PdPt3In (Pnma) | DFT (r2SCAN) | DOS at E<sub>F</sub> with SOC 0.84 per eV per atom
cubic MnFeIrAl (No. 216) | DFT (r2SCAN) | manganese 3d density of states at the Fermi energy per eV per manganese atom 0.33 | iron 3d density of states at the Fermi energy per eV per iron atom 0.65 | iridium 5d density of states at the Fermi energy per eV per iridium atom 0.35 | aluminum 3p density of states at the Fermi energy per eV per aluminum atom 0.23